r2SCAN with HSE06 band edges run on orthorhombic Lu2WO6 (P2_12_12_1), tungsten vacancy defect (v_W) finished: (+/-) level relative to the valence band maximum = 1.85 eV, (+/-) level's depth below the conduction band minimum = 3.12 eV, (3-/4-) level relative to the valence band maximum = 2.78 eV, (3-/4-) level's depth below the conduction band minimum = 2.18 eV, (4-/6-) level relative to the valence band maximum = 3.31 eV, (4-/6-) level's depth below the conduction band minimum = 1.66 eV